First-principles data

When Ba₂ZnGeN (space group P2₁/m, no. 11) is calculated with r2SCAN+rVV10, the average Bader volume per Ba atom is 28.4 Å^3, the average Bader volume per Zn atom is 19.3 Å^3, the average Bader volume per Ge atom is 37.9 Å^3 and the average Bader volume per N atom is 17.9 Å^3.
When the Ge-H pair (Ge_{Al}–Hᵢ) in AlN is calculated with r2SCAN, the pairing energy (Ge_{Al}¹⁺ + Hᵢ¹⁺ -> (Ge_{Al}–Hᵢ)²⁺, positive = bound) is -0.51 eV, the pairing energy (Ge_{Al}¹⁺ + Hᵢ¹⁻ -> (Ge_{Al}–Hᵢ)⁰, positive = bound) is 0.58 eV and the pairing energy (Ge_{Al}¹⁻ + Hᵢ¹⁻ -> (Ge_{Al}–Hᵢ)²⁻, positive = bound) is -0.11 eV.
When C₄H₁₀ClF₂N (space group P2₁/c, no. 14) is calculated with r2SCAN+rVV10, the principal EFG component Vzz at the N site is -2.45 ×10²¹ V/m², the N-site field-gradient asymmetry parameter is 0.83, the size of the N NMR quadrupolar coupling CQ is 1.21 MHz, the highest NQR transition frequency for N is 1.16 MHz, the principal EFG component Vzz at the Cl site is -2.95 ×10²¹ V/m² and the Cl-site field-gradient asymmetry parameter is 0.71.
When C₂₆H₃₀N₈O₆S₂ (space group P1̄, no. 2) is calculated with r2SCAN + spin-orbit coupling, the valence-band spin-splitting energy is 0.00 meV, the VB spin-splitting coefficient α is 0.00 eV Å, the spin splitting of the conduction band is 0.00 meV and the coefficient α of the linear-in-k spin splitting in the conduction band is 0.00 eV Å.
When BaMo₆Te₆ (space group P6̄, no. 174) is calculated with r2SCAN+rVV10, the barium 5p occupation number per atom is 6.0, the Ba 5p-band center vs. EF (occupied states) is -14.45 eV, the molybdenum 4d occupation number per atom is 5.2, the Mo 4d-band center vs. EF (occupied states) is -3.08 eV, the tellurium 5s occupation number per atom is 1.8 and the Te 5s-band center vs. EF (occupied states) is -11.96 eV.
We ran r2SCAN on Y4C2As (space group Cmcm) and found that its elastic constant C11 is 206 GPa, its elastic constant C12 is 54.0 GPa, its elastic constant C13 is 51.8 GPa, its elastic constant C22 is 164 GPa, its elastic constant C23 is 66.3 GPa and its elastic constant C33 is 165 GPa.
We ran PET-OMat-S (machine-learned potential) on WCo3Si4 (space group R3) and found that its elastic stiffness constant C44 is 86.76 GPa, its VRH Poisson's ratio is 0.308, its longitudinal sound speed in the polycrystalline material is 6.096 km/s, its transverse sound velocity vt of the polycrystalline aggregate is 3.210 km/s and its Debye temperature ΘD from the average sound velocity is 464.2 K.
We ran r2SCAN on the (100) facet of Sr₂Ga₂S₅ (space group Pbca, no. 61) (terminated by a half layer of Sr₂S₂, with Ga, S, S, Ga, S, Sr₂S₂, S, Ga, S, S, Ga, Sr₂S₂ and Ga beneath) and found that its surface LUMO depth below the bulk conduction band minimum is 0.40 eV and its mean of the two principal surface stresses (tension positive) is 0.2 N/m.
When Hg₂SO₄ (space group P2/c, no. 13) is calculated with HSE06, the theoretical bandgap energy is 3.12 eV.
We ran r2SCAN on IrSn₃S (space group C2/c, no. 15) and found that its average Bader volume per Ir atom is 24.9 Å^3, its average Bader volume per Sn atom is 22.4 Å^3 and its average Bader volume per S atom is 27.0 Å^3.
We ran r2SCAN+D4 on orthorhombic GeSe and found that its theoretical density is 5.25 g/cc and its E_hull (compound itself excluded from the hull) is 18 meV/atom. Experimentally, it has a density of 5.52 g/cm³ (orthorhombic).
When RbFeIrO₆ (space group C2, no. 5) is calculated with r2SCAN+U, the absolute value of the spin moment μS at the Fe site (SOC included) is 3.19 μB, the absolute value of the spin moment μS at the Ir site (SOC included) is 0.57 μB and the net spin moment with SOC is 2.09 μB per formula unit.
When a neutral O monovacancy (VO) (next to 1 Ni and 2 U) in β-UNiO₄ (24-atom cell) is calculated with r2SCAN, the net spin magnetization integrated over the cell is 8.001 μB and the largest local spin magnetic moment μ_spin is 1.646 μB.
We ran r2SCAN+rVV10 on Tl3Pb2Br8 (space group C2/m) and found that its total magnetic moment per atom is 0.08 μB/atom.
When Ba₂Pt₃Zn₆ (space group P6̄2m, no. 189) is calculated with HISS, the D(E) averaged from about 0.4 eV below to about 0.4 eV above EF is 0.322 states/eV per atom.
When HfSi₂C₃ (space group P3m1, no. 156) is calculated with HSE06, the unit-cell edge length a is 3.218 Å, the c is 8.104 Å, the theoretical density is 6.184 g/cc and the avg. NN distance rNN is 1.930 Å.
When Tl₃YAc₂S₆ (space group C2/m, no. 12) is calculated with r2SCAN+rVV10, the principal EFG component Vzz at the Y site is 1.70 ×10²¹ V/m², the Y-site field-gradient asymmetry parameter is 0.53, the principal EFG component Vzz at the Ac site is 15.4 ×10²¹ V/m² and the Ac-site field-gradient asymmetry parameter is 0.19.
When CuAu-type CuInS₂ (-1.5% biaxial strain in the (110) plane) is calculated with HSE06, the ε⊥ (normal to the (110) plane) is 1.904 %.
We ran r2SCAN on Rb₆Si₁₀O₂₃ (space group P6̄2m, no. 189) and found that its electron effective mass mn* (density of states) is 0.49 m0, its NC (300 K) is 8.7e+18 per cm³, its energy of the next conduction band above the lowest one is 1.82 eV, its hole effective mass is 7.0 m0, its mdh* is 16 m0 and its 300 K effective density of valence-band states NV is 1.6e+21 per cm³.
When PbSnPo₂ (space group R3̄m, no. 166) is calculated with HSE06 with spin-orbit coupling, the theoretical bandgap energy is 0.06 eV.
When Sc2FeIn8 (space group P4/mmm) is calculated with r2SCAN, the indium 5p occupation number per atom is 2.1 and the In 5p-band center vs. EF (occupied states) is -3.56 eV.
We ran HSE06 on YAc(CN₂)₃ (space group R3, no. 146) and found that its theoretical smallest direct gap is 5.13 eV, its theoretical Eg^SOC is 4.93 eV and its theoretical lowest direct bandgap including spin-orbit interaction is 5.08 eV.
We ran r2SCAN+rVV10 with HSE06 band edges on a Eu atom occupying a Bi lattice site (EuBi) in Bi₂TeS₂ (space group R3m, no. 160) (site 3a at 0 0 0.21) and found that its (1-/0) charge transition level above the VBM is 0.65 eV and its (1-/0) charge transition level below the CBM is 0.51 eV.
We ran r2SCAN+rVV10 on K₅TlCl₆ (space group C2/m, no. 12) and found that its conduction-band effective mass is 1.00 m0.
When K₂Pu₃O₈(TeO₃)₂ (space group P1̄, no. 2) is calculated with r2SCAN, the conduction-band effective mass at 2° from the a axis is 9.6 m0 and the electron effective mass at 15° from [011] is 31 m0.
When BaSr₂Ag₂ (space group P2₁/m, no. 11) is calculated with r2SCAN, the imaginary part of the interband dielectric function at 3 eV is 3.9 and the imaginary part of the interband dielectric function at 5 eV is 2.2.
When Fd-3m La2Hf2O7(110) on F-43m AlP(110) is calculated with r2SCAN+rVV10 with HSE06 band edges, the VBO (La₂Hf₂O₇ − AlP) is -2.21 eV and the CBO (La₂Hf₂O₇ − AlP) is 1.43 eV.
We ran r2SCAN on W₂MnB₂ (space group P4/mbm, no. 127) and found that its unscreened Drude plasma frequency ħω_p is 4.22 eV, its lowest bare plasma energy over all polarisations is 3.73 eV, its opaque-surface solar absorptance α_sol is 41 %, its light transmittance τv of a 10 nm layer is 21 %, its width of the hyperbolic region is 0.00 eV and its average imaginary part of the interband relative permittivity (800–2500 nm) is 43.
When ScAlN2 (space group P4/mmm) (-2.4% biaxial strain in the (001) plane) is calculated with PBEsol (remark: without LO-TO splitting), the highest Γ-point phonon frequency is 613 1/cm.
We ran r2SCAN+rVV10 on C8H12MgN2O8 (space group P21/c) and found that its principal EFG component Vzz at the N site is -8.12 ×10²¹ V/m², its N-site field-gradient asymmetry parameter is 0.08, its size of the N NMR quadrupolar coupling CQ is 4.01 MHz, its highest NQR transition frequency for N is 3.09 MHz, its principal EFG component Vzz at the Mg site is -0.52 ×10²¹ V/m² and its Mg-site field-gradient asymmetry parameter is 0.76.
When FeTi2O2(PO4)2 (space group P21/c) (at 600 K) is calculated with r2SCAN+U, the lattice thermal conductivity κL is 2.3 W/(m K), the κL (isotopically pure) is 2.3 W/(m K), the lattice thermal conductivity at a grain size of 100 nm is 2.2 W/(m K), the lattice thermal diffusivity (D_lat) is 0.75 mm²/s, the isochoric heat capacity Cv is 3.10 MJ/(m³ K) and the anharmonic phonon linewidth as a percentage of phonon frequency (weighted by heat capacity) is 4.7.
We ran r2SCAN+U+rVV10 on TlCuSbBr6 (space group C2) and found that its principal EFG component Vzz at the Tl site is -2.04 ×10²¹ V/m², its Tl-site field-gradient asymmetry parameter is 0.79, its principal EFG component Vzz at the Cu site is -11.0 ×10²¹ V/m², its Cu-site field-gradient asymmetry parameter is 0.02, its size of the Cu NMR quadrupolar coupling CQ is 58.3 MHz and its highest NQR transition frequency for Cu is 29.1 MHz.